Crystal  Symmetry  System  Method  Result
TaNiB  Pnma  -  r2SCAN meta-GGA  distance to the convex hull 0.0 meV atom⁻¹; atomization energy per atom 6.94 eV/atom; DOS at E_F 0.08 per eV per atom; bare electronic specific heat coefficient γ 0.54 mJ/(mol K²); density ρ 12.79 g/cc; DFT+SOC formation energy -0.670 eV/atom
L12 VPd₃  -  -  PBEsol+DMFT  Sommerfeld coefficient 73.76 mJ/(mol K²)
K₆PtAs₂  R3̄m  -  r2SCAN+rVV10  distance to the convex hull 23 meV atom⁻¹; atomization energy per atom 2.41 eV/atom; DOS at E_F 0.04 per eV per atom; bare electronic specific heat coefficient γ 0.81 mJ/(mol K²); density ρ 3.46 g/cc; DFT+SOC formation energy -0.423 eV/atom
TiPdPtAu  I4̄m2  -  r2SCAN meta-GGA  distance to the convex hull 6 meV atom⁻¹; atomization energy per atom 5.15 eV/atom; DOS at E_F 0.36 per eV per atom; bare electronic specific heat coefficient γ 3.44 mJ/(mol K²); density ρ 14.64 g/cc; DFT+SOC formation energy -0.681 eV/atom
ZrV₃C₄  Pm3̄m  fixed TaV₃C₄ cell  PBEsol+DMFT  Sommerfeld coefficient 11.184 mJ/(mol K²)
MgMnO₂  R3̄m  -  a learned potential, quasi-harmonic to first order, at constant pressure, on a structure that the potential relaxed and DFT didn't  heat capacity at constant pressure at 300 K by a learned potential 81.2 J/(mol K)
MgCoB₄  Cmmm  -  a learned potential, harmonic, at constant volume, without any electrons' part, on a structure that the potential relaxed and DFT didn't  harmonic vibrational heat capacity at T = 298 K using a machine-learning force field (MLFF) 94.2 J/(mol K)
antiperovskite Y3TlC  Pm-3m  -  r2SCAN, quasi-harmonic to first order, at constant pressure, with the electrons' part, if any  C_p(300 K) from r2SCAN 115.5 J/(mol K)
K₂PtBr₄  P4/mmm  -  r2SCAN+rVV10  phonon entropy S_ph(50 K) 62.3 J/(mol K); phonon entropy S_ph(100 K) 141.4 J/(mol K); phonon entropy S_ph(200 K) 247.1 J/(mol K); phonon entropy S_ph(298 K) 314.3 J/(mol K); phonon entropy S_ph(600 K) 434.0 J/(mol K); phonon entropy S_ph(1000 K) 522.9 J/(mol K)
Pt₂TiSi  Cmcm  -  r2SCAN meta-GGA  distance to the convex hull 52 meV atom⁻¹; atomization energy per atom 6.12 eV/atom; DOS at E_F 0.51 per eV per atom; bare electronic specific heat coefficient γ 4.80 mJ/(mol K²); density ρ 12.89 g/cc; DFT+SOC formation energy -0.927 eV/atom
LaNiAs  P63/mmc  -  PBEsol+DMFT  Sommerfeld coefficient 3.351 mJ/(mol K²)
Ni₇Ir₃  C2/m  -  r2SCAN meta-GGA  distance to the convex hull 50 meV atom⁻¹; atomization energy per atom 5.36 eV/atom; DOS at E_F 1.22 per eV per atom; bare electronic specific heat coefficient γ 28.8 mJ/(mol K²); density ρ 13.83 g/cc; DFT+SOC formation energy 0.028 eV/atom
Nb3B2S  P63/mmc  -  r2SCAN meta-GGA  distance to the convex hull 87 meV atom⁻¹; atomization energy per atom 6.65 eV/atom; DOS at E_F 0.35 per eV per atom; bare electronic specific heat coefficient γ 4.98 mJ/(mol K²); density ρ 6.80 g/cc
Y3MgPt8  R3m  -  r2SCAN meta-GGA  distance to the convex hull 38 meV atom⁻¹; atomization energy per atom 6.03 eV/atom; DOS at E_F 0.42 per eV per atom; bare electronic specific heat coefficient γ 12.0 mJ/(mol K²); density ρ 14 g/cc; DFT+SOC formation energy -1.058 eV/atom
CsCl-type FeV  -  -2% biaxial strain parallel to (001)  PBEsol+DMFT  Sommerfeld coefficient 25.56 mJ/(mol K²)
Y₆Sn₅  Ibam  -  r2SCAN meta-GGA  distance to the convex hull 25 meV atom⁻¹; atomization energy per atom 4.59 eV/atom; DOS at E_F 0.58 per eV per atom; bare electronic specific heat coefficient γ 15.0 mJ/(mol K²); density ρ 6.05 g/cc; DFT+SOC formation energy -0.862 eV/atom